At the LDA level, AlHg2 [P63mc] shows a volume of the unit cell (6 atoms) of 128.7 Å³. According to LDA+U, fluorite O2Ti has a volume of the conventional unit cell of 109.9 Å³ and a number of atoms in the cell of 12. According to optPBE-vdW, BiCdInMg [Pmmm] has a cell volume V of 107.3 Å³ and a number of formula units Z of 1. At the r²SCAN level, AuMn2NNi [P4/mmm] shows a cell volume V (Z = 1) of 61.85 Å³. According to MACE-MPA-0 (machine-learned potential), Cl3KPb [Pm-3m] has a conventional cell volume (5 atoms) of 185.6 Å³. According to r²SCAN, FePbRu2 [Fm-3m] has a volume of the conventional unit cell (Z = 4) of 248.0 Å³ and a volume per atom of 15.50 Å³. At the PBE+D3(BJ) level, TiSnSe3Te [P3m1] shows a unit cell volume (Z = 1) of 147.6 Å³ and a volume per atom of 24.60 Å³. At the SCAN level, fcc Pd shows a unit cell volume (4 atoms) of 59.04 Å³. According to PBE, L12 Ag3Au [Pm-3m] has a conventional cell volume of 70.67 Å³ and a number of formula units Z of 1. According to AM05, AlAsSi [Cm] has a unit-cell volume of 265.3 Å³, a number of formula units Z of 4 and a volume per atom of 22.11 Å³. According to r²SCAN, PdIn6 [P4/mmm] has a volume of the conventional unit cell of 171.9 Å³, a number of formula units Z of 1 and a volume per atom of 24.55 Å³. According to PET-OMat-S (machine-learned potential), In5AlSb3As3 [P3m1] has a cell volume V of 383.0 Å³ and a number of formula units Z of 1.